Computed values

Cs2PbF6 [Fm-3m, No. 225]
functional: HSE06
me*: 1.04 mₑ